SrFe3(PO4)3 in Imma, no. 74; r²SCAN+U; bulk modulus K: 116 GPa